Computed values

With r2SCAN, we obtain for tetragonal RuZrHf2 (#123) a Hf-site Vzz of 3.33 ×10²¹ V/m², an EFG asymmetry parameter η at the Hf site of 0.00, an unsigned quadrupole coupling constant (QCC) of Hf of 271 MHz, a frequency of the uppermost Hf NQR line of 58.1 MHz, a Zr-site Vzz of 2.36 ×10²¹ V/m² and an EFG asymmetry parameter η at the Zr site of 0.00.

With r2SCAN, we obtain for orthorhombic IrLuSi (#62) a Lu-site Vzz of -8.25 ×10²¹ V/m², an EFG asymmetry parameter η at the Lu site of 0.27, an unsigned quadrupole coupling constant (QCC) of Lu of 696 MHz, a frequency of the uppermost Lu NQR line of 148 MHz, a Si-site Vzz of 1.87 ×10²¹ V/m² and an EFG asymmetry parameter η at the Si site of 0.22.

With r2SCAN, we obtain for Nb2PtAu2 (Immm) a Nb-site Vzz of -2.99 ×10²¹ V/m², an EFG asymmetry parameter η at the Nb site of 0.51, an unsigned quadrupole coupling constant (QCC) of Nb of 23.1 MHz and a frequency of the uppermost Nb NQR line of 3.77 MHz.

Calculations on orthorhombic ordered K2MgSn0.5Ge0.5 (#38) with r2SCAN yield a Ge-site Vzz of -1.67 ×10²¹ V/m², an EFG asymmetry parameter η at the Ge site of 0.42, an unsigned quadrupole coupling constant (QCC) of Ge of 7.91 MHz and a frequency of the uppermost Ge NQR line of 1.30 MHz.

With r2SCAN, we obtain for orthorhombic Sn4AuNiSr2 (#38) a Ni-site Vzz of -2.40 ×10²¹ V/m², an EFG asymmetry parameter η at the Ni site of 0.92, an unsigned quadrupole coupling constant (QCC) of Ni of 9.40 MHz and a frequency of the uppermost Ni NQR line of 5.32 MHz.

With r2SCAN+U, we obtain for cubic Mn4Rb3F12 (#229) a Rb-site Vzz of 0.52 ×10²¹ V/m², an EFG asymmetry parameter η at the Rb site of 0.00, an unsigned quadrupole coupling constant (QCC) of Rb of 1.66 MHz, a frequency of the uppermost Rb NQR line of 0.831 MHz, a Mn-site Vzz of 0.50 ×10²¹ V/m² and an EFG asymmetry parameter η at the Mn site of 0.00.

Calculations on hexagonal PdY2Sb2 (#186) with r2SCAN+rVV10 yield a Pd-site Vzz of 2.37 ×10²¹ V/m², an EFG asymmetry parameter η at the Pd site of 0.00, an unsigned quadrupole coupling constant (QCC) of Pd of 37.8 MHz and a frequency of the uppermost Pd NQR line of 11.4 MHz.

Calculations on tetragonal Zn3Zr12Sc (#123) with r2SCAN yield a Sc-site Vzz of -1.07 ×10²¹ V/m², an EFG asymmetry parameter η at the Sc site of 0.00, an unsigned quadrupole coupling constant (QCC) of Sc of 5.69 MHz and a frequency of the uppermost Sc NQR line of 1.22 MHz.

With r2SCAN+rVV10, we obtain for orthorhombic Ba4SbAsO (#63) a Sb-site Vzz of -6.08 ×10²¹ V/m², an EFG asymmetry parameter η at the Sb site of 0.66, an unsigned quadrupole coupling constant (QCC) of Sb of 79.8 MHz, a frequency of the uppermost Sb NQR line of 22.3 MHz, an As-site Vzz of -4.97 ×10²¹ V/m² and an EFG asymmetry parameter η at the As site of 0.70.

With r2SCAN+rVV10, we obtain for Cu3SeI (P1) a Se-site Vzz of 4.88 ×10²¹ V/m², an EFG asymmetry parameter η at the Se site of 0.63, an I-site Vzz of -32.4 ×10²¹ V/m², an EFG asymmetry parameter η at the I site of 0.73, an unsigned quadrupole coupling constant (QCC) of I of 538 MHz and a frequency of the uppermost I NQR line of 149 MHz.

Calculations on Y2MnC2 (Pnma) with r2SCAN yield a Mn-site Vzz of -5.01 ×10²¹ V/m², an EFG asymmetry parameter η at the Mn site of 0.05, an unsigned quadrupole coupling constant (QCC) of Mn of 40.0 MHz and a frequency of the uppermost Mn NQR line of 12.0 MHz.

Calculations on ZnB3O4(OH)3 (P21/c) with r2SCAN yield a Zn-site Vzz of 4.26 ×10²¹ V/m², an EFG asymmetry parameter η at the Zn site of 0.20, an unsigned quadrupole coupling constant (QCC) of Zn of 12.6 MHz and a frequency of the uppermost Zn NQR line of 3.74 MHz.

Calculations on hexagonal Be2Pd3Sr (#191) with r2SCAN yield a Sr-site Vzz of 9.12 ×10²¹ V/m², an EFG asymmetry parameter η at the Sr site of 0.00, an unsigned quadrupole coupling constant (QCC) of Sr of 67.3 MHz, a frequency of the uppermost Sr NQR line of 11.2 MHz, a Pd-site Vzz of -12.4 ×10²¹ V/m² and an EFG asymmetry parameter η at the Pd site of 0.18.

With r2SCAN, we obtain for orthorhombic Ga6Fe6Y (#71) an Y-site Vzz of -3.67 ×10²¹ V/m² and an EFG asymmetry parameter η at the Y site of 0.13.

Calculations on SrPdZn2 (R3m) with r2SCAN yield a Sr-site Vzz of -6.69 ×10²¹ V/m², an EFG asymmetry parameter η at the Sr site of 0.00, an unsigned quadrupole coupling constant (QCC) of Sr of 49.4 MHz, a frequency of the uppermost Sr NQR line of 8.23 MHz, a Pd-site Vzz of 9.57 ×10²¹ V/m² and an EFG asymmetry parameter η at the Pd site of 0.00.

With r2SCAN+rVV10, we obtain for Na3PaTi2Te6 (C2/m) a Ti-site Vzz of 3.53 ×10²¹ V/m², an EFG asymmetry parameter η at the Ti site of 0.07, an unsigned quadrupole coupling constant (QCC) of Ti of 21.1 MHz and a frequency of the uppermost Ti NQR line of 4.52 MHz.

With r2SCAN, we obtain for orthorhombic Pt8Sr2P (#38) a Sr-site Vzz of 2.93 ×10²¹ V/m², an EFG asymmetry parameter η at the Sr site of 0.50, an unsigned quadrupole coupling constant (QCC) of Sr of 21.6 MHz, a frequency of the uppermost Sr NQR line of 3.52 MHz, a P-site Vzz of 3.37 ×10²¹ V/m² and an EFG asymmetry parameter η at the P site of 0.62.

Calculations on BaZnS2 (Pnma) with r2SCAN+rVV10 yield a Ba-site Vzz of 2.29 ×10²¹ V/m², an EFG asymmetry parameter η at the Ba site of 0.41, an unsigned quadrupole coupling constant (QCC) of Ba of 13.0 MHz, a frequency of the uppermost Ba NQR line of 6.70 MHz, a Zn-site Vzz of 2.07 ×10²¹ V/m² and an EFG asymmetry parameter η at the Zn site of 0.99.

With r2SCAN, we obtain for LiLuP4O12 (C2/c) a Li-site Vzz of -0.185 ×10²¹ V/m², an EFG asymmetry parameter η at the Li site of 0.32, an unsigned quadrupole coupling constant (QCC) of Li of 0.179 MHz, a frequency of the uppermost Li NQR line of 0.091 MHz, a Lu-site Vzz of 9.10 ×10²¹ V/m² and an EFG asymmetry parameter η at the Lu site of 0.74.

With r2SCAN, we obtain for RbPN2 (C2/c) a N-site Vzz of 4.59 ×10²¹ V/m², an EFG asymmetry parameter η at the N site of 0.44, an unsigned quadrupole coupling constant (QCC) of N of 2.27 MHz and a frequency of the uppermost N NQR line of 1.95 MHz.

Calculations on monoclinic AgCuK4As2 (#12) with r2SCAN+rVV10 yield a K-site Vzz of -1.19 ×10²¹ V/m², an EFG asymmetry parameter η at the K site of 0.39, an unsigned quadrupole coupling constant (QCC) of K of 1.73 MHz, a frequency of the uppermost K NQR line of 0.889 MHz, a Cu-site Vzz of -8.44 ×10²¹ V/m² and an EFG asymmetry parameter η at the Cu site of 0.08.

Calculations on MgFe2O5 (Cmcm) with r2SCAN+U yield a Mg-site Vzz of -0.77 ×10²¹ V/m², an EFG asymmetry parameter η at the Mg site of 0.32, an unsigned quadrupole coupling constant (QCC) of Mg of 3.71 MHz, a frequency of the uppermost Mg NQR line of 1.09 MHz, a Fe-site Vzz of 1.67 ×10²¹ V/m² and an EFG asymmetry parameter η at the Fe site of 0.75.

Calculations on CoMnO3 (R-3) with r2SCAN+U yield a Co-site Vzz of 10.7 ×10²¹ V/m², an EFG asymmetry parameter η at the Co site of 0.00, an unsigned quadrupole coupling constant (QCC) of Co of 109 MHz, a frequency of the uppermost Co NQR line of 23.3 MHz, a Mn-site Vzz of 0.91 ×10²¹ V/m² and an EFG asymmetry parameter η at the Mn site of 0.00.

With r2SCAN+U, we obtain for rhombohedral NpCsBr6 (#166) a Cs-site Vzz of -1.34 ×10²¹ V/m², an EFG asymmetry parameter η at the Cs site of 0.44, an unsigned quadrupole coupling constant (QCC) of Cs of 0.111 MHz, a frequency of the uppermost Cs NQR line of 0.023 MHz, a Br-site Vzz of 16.3 ×10²¹ V/m² and an EFG asymmetry parameter η at the Br site of 0.28.

With r2SCAN+rVV10, we obtain for Ca3In2Bi4 (Pnnm) an In-site Vzz of -4.90 ×10²¹ V/m², an EFG asymmetry parameter η at the In site of 0.48, an unsigned quadrupole coupling constant (QCC) of In of 91.4 MHz and a frequency of the uppermost In NQR line of 14.9 MHz.

Calculations on tetragonal AlHfSc (#107) with r2SCAN yield a Sc-site Vzz of -0.44 ×10²¹ V/m², an EFG asymmetry parameter η at the Sc site of 0.00, an unsigned quadrupole coupling constant (QCC) of Sc of 2.36 MHz, a frequency of the uppermost Sc NQR line of 0.506 MHz, a Hf-site Vzz of 8.79 ×10²¹ V/m² and an EFG asymmetry parameter η at the Hf site of 0.00.

With r2SCAN, we obtain for SrZnOTe (P212121) a Te-site Vzz of 19.5 ×10²¹ V/m² and an EFG asymmetry parameter η at the Te site of 0.91.

Calculations on rhombohedral BiYCa2O6 (#146) with r2SCAN yield an Y-site Vzz of 2.62 ×10²¹ V/m², an EFG asymmetry parameter η at the Y site of 0.00, a Bi-site Vzz of 2.17 ×10²¹ V/m², an EFG asymmetry parameter η at the Bi site of 0.00, an unsigned quadrupole coupling constant (QCC) of Bi of 22.2 MHz and a frequency of the uppermost Bi NQR line of 3.70 MHz.

With r2SCAN+rVV10, we obtain for tetragonal CaSb3O4Br3 (#107) a Ca-site Vzz of 0.44 ×10²¹ V/m², an EFG asymmetry parameter η at the Ca site of 0.00, an unsigned quadrupole coupling constant (QCC) of Ca of 0.435 MHz and a frequency of the uppermost Ca NQR line of 0.093 MHz.

With r2SCAN, we obtain for DyNiGe (Pnma) a Ni-site Vzz of 3.09 ×10²¹ V/m², an EFG asymmetry parameter η at the Ni site of 0.80, an unsigned quadrupole coupling constant (QCC) of Ni of 12.1 MHz, a frequency of the uppermost Ni NQR line of 6.67 MHz, a Ge-site Vzz of 6.52 ×10²¹ V/m² and an EFG asymmetry parameter η at the Ge site of 0.26.

Calculations on hexagonal ZnCuZr (#189) with r2SCAN yield a Zr-site Vzz of 5.31 ×10²¹ V/m², an EFG asymmetry parameter η at the Zr site of 0.43, an unsigned quadrupole coupling constant (QCC) of Zr of 22.6 MHz, a frequency of the uppermost Zr NQR line of 6.56 MHz, a Zn-site Vzz of -2.42 ×10²¹ V/m² and an EFG asymmetry parameter η at the Zn site of 0.01.

Calculations on tetragonal In4ScBa3 (#123) with r2SCAN yield a Sc-site Vzz of 2.30 ×10²¹ V/m², an EFG asymmetry parameter η at the Sc site of 0.00, an unsigned quadrupole coupling constant (QCC) of Sc of 12.2 MHz and a frequency of the uppermost Sc NQR line of 2.62 MHz.